When a vacant O site in TaVO₅ (P2₁/c) (4e site at (0.01, 0.52, 0.26), most favorable growth conditions for the defect) is calculated with r2SCAN with HSE06 band edges (remark: further charges may be stable), the E_f(q = +2, EF = E_VBM) is -3.94 eV and the E_f(q = +1, EF = E_VBM) is -0.91 eV.
We ran HSE06 on Mg₂Ta₂O₇ (Fd-3m) and found that its enthalpy of formation is -2.79 eV/atom.
We ran r2SCAN on Ru₂HfGa (Fm-3m) and found that its number of electrons in occupied 4d states per Ru atom is 7.4, its band center ε_4d − EF of occupied Ru states is -1.92 eV, its number of electrons in occupied 5d states per Hf atom is 2.9, its band center ε_5d − EF of occupied Hf states is -2.49 eV, its number of electrons in occupied 4s states per Ga atom is 1.1 and its band center ε_4s − EF of occupied Ga states is -6.86 eV.
When K₉SrMo₅TcO₂₄ (P1) is calculated with HSE06, the enthalpy of formation is -2.10 eV/atom.